Within r²SCAN, GaCuS2 (Pca2_1) is found to have a net spin moment of 0.00 Bohr magnetons per atom. Within r2SCAN+rVV10 shifted to the HSE06 gap, Cs6SF4 (Cmcm) is found to have an index of refraction for a-polarized light (589 nm) of 1.75, a real part of the refractive index for E ∥ b at 589 nm of 1.77 and a n (E ∥ c, λ = 589 nm) of 1.73. BeNa2GeSb2 (P3m1) was studied in r²SCAN, where its photon energy at which the absorption coefficient reaches 10 μm⁻¹ equals 1.731 eV, its power reflection coefficient at 589 nm equals 42.38 %, its refractive index n (λ = 589 nm) equals 4.330, its extinction coefficient at 589 nm equals 1.284, its refractive index n (λ = 193 nm) equals 1.003 and its extinction coefficient at 193 nm equals 2.060. Mn2K4O7 (C2/m) was studied in HSE, where its calculated bandgap energy equals 3.07 eV. Within r²SCAN, GeSi7O16 (P3_121) is found to have a max. EO coefficient r_ij of 0.41 pm/V, a largest EO figure of merit n³r of 1.56 pm/V and a maximum n³r/ε with ε along the applied field of 0.34 pm/V. Within r2SCAN shifted to the HSE06 gap, OsNdH5 (Cmcm) (remark: 4f levels left out) is found to have a calculated absorption onset relative to the band gap of 0.06 eV, a lowest photon energy with direct absorption coefficient α_dir ≥ 10 μm⁻¹ of 2.61 eV, a direct absorption coefficient at 589 nm of 0.00 per μm and a limiting efficiency of a 0.5-micrometre-thick solar cell based on the direct absorption spectrum of 11.3 %. Eu5Si3 (I4/mcm) was studied in r²SCAN, where its E_form equals -0.59 eV/atom. Within r2SCAN with spin–orbit coupling, SnZnRb2Se4 (I-42m) is found to have a spin-splitting energy ΔE (VB) of 0.00 meV and a conduction-band spin splitting Δ_c of 0.00 meV. Within r2SCAN+U and HSE06, MoZrGaO6 (P4_2nm) (remark: signs depend on the cell's orientation) is found to have a piezoelectric matrix element e15 (stress-charge form) of -2.90 C/m², a piezoelectric matrix element e31 (stress-charge form) of 0.01 C/m² and a piezoelectric matrix element e33 (stress-charge form) of 0.96 C/m². B migration by the vacancy mechanism in Si (diamond-cubic, on Si's site, paired with a vacancy of Si, charge -1, unpaired electrons: 2) was studied in RPA+ on HSE06's orbitals (remark: The program warned of lost_moment; this method missed its lab check), where its ΔE_m for three-dimensional migration equals 2.11 eV. Mo_i in Dy2O3 (Ia-3) was studied in HSE (remark: further charges may be stable), where its zero-phonon transition energy for hole capture by the q = +2 defect equals 2.86 eV, its Franck-Condon shift d_FC for capture of a hole by a center of charge +2 equals 0.96 eV, its mean phonon energy ħω for hole capture at q = +2 equals 56 meV, its lower bound on the electron–phonon coupling strength (Huang–Rhys S) for hole capture at defect charge +2 equals 17.2, its classical barrier for nonradiative hole capture in charge state +2 equals 0.94 eV and its emission peak energy for radiative hole capture in charge state +2 equals 1.90 eV. Within r²SCAN, Ag substituting for Zn (site 2 of 3) in Sr2AuZn4Sn3 (C222) (1 in 12) is found to have a ΔE_sub of 0.03 eV. Ni2Pd3Cu2Au (P4mm) was studied in r2SCAN+DMFT at 600 K with a fixed double counting, where its magnetic-ion contribution to the states at the poorer edge of the DMFT gap (0 if there is no gap or a wide band sets it) equals 0.00 %. ZnK4Sb2 (R-3m) (+1% (10-10) biaxial strain) was studied in HSE (remark: without LO-TO splitting), where its top zone-centre optical mode equals 274 1/cm. V_Li^{×} in HgLiFrS2 (I-4m2) (25-site supercell, all Δμ = 0 relative to the elemental phases) was studied in GGA-PBEsol, where its E_form equals 2.96 eV. Within r2SCAN+rVV10 with HSE06 band edges, a film of tetragonal Rb2CaH4(001) on cubic BaSnO3(100) is found to have a VBM of Rb2CaH4 relative to BaSnO3 of -0.408 eV and a CBM of Rb2CaH4 relative to BaSnO3 of 1.43 eV.